First-principles data

* GdPt2 [Fd-3m]: HSE unit-cell volume (Z = 8) 451.9 Å³, volume per atom 18.83 Å³
* Sr2PdCuGa4 [Amm2]: r²SCAN unit-cell volume (16 atoms) 341.4 Å³
* InGaSe2 [I222]: RPBE unit-cell volume 457.8 Å³, number of formula units Z 4
* MnRhB2 [P21/c]: r²SCAN unit-cell volume 148.6 Å³, number of formula units Z 4